Computed values

Calculations on Pr2WC2 in P42/mnm, No. 136 with DFT-r2SCAN yield a ratio of absorption cross-section to particle volume for a small sphere suspended in water at wavelengths of 400 to 700 nm of 16 μm²/μm³ and a ratio of absorption cross-section to particle volume for a small sphere suspended in water at wavelengths of 700 to 1350 nm of 5.9 μm²/μm³.

Calculations on Rb2Na2BaF7 in C2/m with r2SCAN shifted to the HSE06 gap yield a computed absorption onset energy minus bandgap of 0.00 eV, an E_onset (direct absorption, α = 10/μm) of 1.51 eV and a limiting efficiency of a 0.5-micrometre-thick solar cell based on the direct absorption spectrum of 30.2 %.

With DFT-r2SCAN, we obtain for RhPd4 in R-3m, No. 166 a Rh atomic magnetic moment μ(Rh) of 1.27 Bohr magnetons.

Calculations on the F_Te defect in Ge8Te7Se in R3m, No. 160 (site 9b at 0.17 0.83 0.6) with r2SCAN+rVV10 with HSE06 band edges yield a ZPL (h⁺ capture at q = 0) of 0.45 eV and a Franck–Condon shift for hole capture at charge 0 of 0.37 eV.

With DFT-r2SCAN, we obtain for Mg6AlBi in Amm2 a Vzz(Al) of 2.10 ×10²¹ V/m², an asymmetry parameter of the electric field gradient at Al of 0.20, an unsigned quadrupole coupling constant (QCC) of Al of 7.44 MHz, a highest nuclear quadrupole resonance frequency of aluminum of 2.21 MHz, a Vzz(Bi) of -8.59 ×10²¹ V/m² and an asymmetry parameter of the electric field gradient at Bi of 0.88.

With r2SCAN+rVV10, we obtain for Rb6MgS4 in P63mc, No. 186 a largest phonon frequency in the Brillouin zone of 329 cm-1, a highest longitudinal-optic mode frequency at the Brillouin zone centre of 329 cm-1, a mean phonon frequency of 128 cm-1, a Debye temperature θD from the average phonon frequency of 246 K, a largest phonon band gap of 44 cm-1 and a zero-point energy correction of 23.9 meV/atom.

Calculations on Rb2NiRhF6 in I4/mmm, No. 139 with r2SCAN+U shifted to the HSE06 gap yield a RI at 589 nm (polarization ⊥ c) of 1.69 and a refractive index along the c axis at 589 nm of 1.64.

With DFT-r2SCAN, we obtain for CuAgZnGeS4 in I-4, No. 82 (on the lattice of CuAgZnSnS4) (remark: without LO-TO splitting) a top zone-centre optical mode of 333 cm-1.

Calculations on LaScPd2 in P4/mmm with DFT-r2SCAN yield a lightness (L*) of 77, a color coordinate a* of 1, a yellowness (b*) of 5 and a CIE 1976 a,b chroma of 5.

Calculations on NbSTe in P3m1, No. 156 with DFT-r2SCAN yield a N(E) within ~0.2 eV of EF of 0.773 states/eV per atom.

Calculations on a (0 0 1)-oriented Ga11S16 surface in P-4m2, No. 115 with DFT-r2SCAN yield a surface energy σ of 0.24 J m⁻².

With DFT-r2SCAN, we obtain for V12MoRu3 in P4/mmm an unscreened Drude ħω_p of 5.38 eV, an unscreened plasma energy (minimum over polarisation directions) of 4.93 eV, a lowest plasmon energy ħω_pl of 10.74 eV, a plasmonic quality factor −ε1/ε2 at 633 nm of 0.05, a solar absorptance at zero transmittance of 34 % and a visible light transmittance of a 10 nm film of 13 %.